Calculations on B6 Ga1 Ti2 (R-3m) with PET-OMat-S (machine-learned potential) yield a volume of the unit cell (hexagonal axes) of 238.3 Å³ and a number of formula units Z of 3. Calculations on Mn2FeTe3 (R32) with PBE yield a unit-cell volume (hexagonal axes) of 758.7 Å³ and a number of formula units Z of 6. Calculations on Bi1 Cl2 Cu1 Se1 (Cmcm) with optB88-vdW yield a unit cell volume (20 atoms) of 478.3 Å³. Calculations on Mo1 N2 Ti1 (P-3m1) with PET-OMAD-S (machine-learned potential) yield a cell volume V (4 atoms) of 38.45 Å³.